Calculated properties

Crystal	Space group	Method	Result
GdMgAu2	P4/mmm	PBE	cell volume V 86.44 Å³; number of atoms in the cell 4
RbOs2O6 β-pyrochlore	-	PBEsol	volume of the unit cell 1032 Å³; number of formula units Z 8
β-indium monochloride	-	PET-OMat-S (machine-learned potential)	volume of the conventional unit cell 249.3 Å³; number of atoms in the cell 8; volume per atom 31.17 Å³
SrMn2As2	P-3m1	PBE	conventional cell volume (5 atoms) 112.4 Å³
IrCuGa4	I422	MS-PBEl	conventional cell volume (Z = 2) 183.7 Å³; volume per atom 15.31 Å³
rhombohedral GeC (germanium carbide)	R-3m, no. 166	PET-MAD-S 1.6 (machine-learned potential)	volume of the conventional unit cell (hexagonal axes) 146.7 Å³; number of atoms in the cell 12; volume per atom 12.22 Å³
orthorhombic BaMgLa2O5	Immm, no. 71	rSCAN	volume of the unit cell (Z = 2) 278.1 Å³
Fe12O13	P1	r²SCAN+U+rVV10	volume of the unit cell (25 atoms) 259.2 Å³
tetragonal SrMgMn2O3Te	I4mm, no. 107	r2SCAN	volume of the conventional unit cell (16 atoms) 259.0 Å³; volume per atom 16.19 Å³
tetragonal Y2RePt3Si4	P-4m2, no. 115	LDA	volume of the unit cell 166.4 Å³; number of atoms in the cell 10
tetragonal Li2LaInO4	I-42m, no. 121	HSE06	cell volume 200.5 Å³; number of formula units Z 2
orthorhombic LaPt4Si	Cmmm, no. 65	MACE-MPA-0 (machine-learned potential)	unit cell volume (Z = 2) 219.8 Å³; volume per atom 18.31 Å³
monoclinic Zr4NiPdP2	Pm, no. 6	PET-OMat-S (machine-learned potential)	cell volume V (8 atoms) 139.9 Å³
sulvanite-type copper tantalum selenide	-	r²SCAN+rVV10	unit cell volume (Z = 1) 177.0 Å³
monoclinic Nb2VN3	Cm, no. 8	PBEsol	cell volume V 234.5 Å³; number of formula units Z 4; volume per atom 9.773 Å³
monoclinic CaO6Br2	C2/c, no. 15	r2SCAN	volume of the conventional unit cell 544.5 Å³; number of atoms in the cell 36; volume per atom 15.12 Å³
orthorhombic Tl2TiO3	Pnma, no. 62	HSE06	volume of the conventional unit cell (24 atoms) 481.0 Å³
tetragonal BaSiCl4F2	I4/mmm, no. 139	r2SCAN	cell volume 474.1 Å³; number of formula units Z 2; volume per atom 29.63 Å³
hexagonal B2NP	P-6m2, no. 187	r²SCAN+rVV10	unit cell volume 49.49 Å³; number of atoms in the cell 4
rhombohedral Pb2SSe	R-3m, no. 166	PBEsol	conventional cell volume (hexagonal axes) 324.3 Å³; number of formula units Z 3
orthorhombic TlNbO2F2	Amm2, no. 38	r²SCAN+rVV10	unit-cell volume (12 atoms) 196.6 Å³
triclinic WO(SeO3)2	P1, no. 1	r²SCAN+rVV10	unit cell volume 139.7 Å³; number of formula units Z 1
cubic GeS2 (germanium disulphide)	Pa-3, no. 205	r²SCAN+rVV10	conventional cell volume (12 atoms) 212.2 Å³; volume per atom 17.68 Å³
tetragonal CdMn2O4 (cadmium manganite)	I41/a, no. 88	PBE	unit cell volume (28 atoms) 340.8 Å³
monoclinic KCaYSe3	P21/m, no. 11	r²SCAN+rVV10	cell volume V (12 atoms) 334.1 Å³
TaCo3B2	P6/mmm	HSE06	cell volume V (6 atoms) 57.22 Å³
Cu6AlGe	P4/mmm	r2SCAN	unit cell volume (Z = 1) 97.53 Å³; volume per atom 12.19 Å³
Cd3ZnSe2Te2	R3m	r2SCAN	unit cell volume (hexagonal axes) 727.6 Å³; number of formula units Z 3
orthorhombic CsAlTeS	Immm, no. 71	r²SCAN+rVV10	unit cell volume (Z = 4) 559.8 Å³; volume per atom 34.99 Å³
Fe3CoSi4	R3	r2SCAN	volume of the unit cell (hexagonal axes, Z = 3) 259.0 Å³
hexagonal Ir2NiCu	P-6m2, no. 187	SevenNet-0 (machine-learned potential)	volume of the unit cell 52.23 Å³; number of formula units Z 1
orthorhombic Mg4TeS3	Amm2, no. 38	SOGGA	cell volume 410.2 Å³; number of atoms in the cell 16